- Au₃Ba₂BiIn₄ (space group P4̄m2, no. 115): DFT-r2SCAN width of hyperbolic range 0.00 eV, mean interband ε2 from 800 to 2500 nm 45
- CuInGaO4 (space group R3m): r2SCAN+U net moment 0.14 μB per atom
- Ca2MnTe3 (space group Cmcm): r2SCAN+rVV10 volume 30.5 Å³ per atom
- Sc3Mg4In (space group Immm): DFT-r2SCAN mean Bader charge (Sc) 0.92 e, mean Bader charge (Mg) -0.07 e, mean Bader charge (In) -2.50 e
- ordered In₀.₆Ga₀.₄P₀.₆As₀.₄ (space group Imm2, no. 44): r2SCAN+D4 volume 24.2 Å³ per atom
- Ga₂GeO₅ (space group Pnnm, no. 58): DD-RSH-CAM with spin-orbit coupling calculated excess of the least direct gap over the band gap by DD-RSH-CAM 0.02 eV
- K3TiOF5 (space group Cm): r2SCAN + SOC valence spin splitting 8 meV, conduction spin splitting 0.00 meV
- BiNa₃O₄ (space group P2/c, no. 13): DFT-r2SCAN (remark: without LO-TO splitting) top optical phonon 583 cm⁻¹
- Ca₄Hf₄O₁₁ (space group Pm, no. 6), at T = 600 K: DFT-r2SCAN frequency below which heat is carried in 100 nm grains (50%) 61 cm-1, frequency below which heat is carried in 100 nm grains (90%) 352 cm-1
- double perovskite Ba2CdWO6 (space group Fm-3m): vdW-DF3-opt2 volume 14.7 Å³ per atom
- 2H delafossite AlCuO₂: DFT-r2SCAN specific heat at 300 K 0.580 J/(g K)
- NH4Cl (space group P-43m): vdW-DF-cx energy of formation -0.64 eV per atom [experiment: NH4Cl (solid, Pm-3m): formation enthalpy = -314 kJ/mol (298 K)]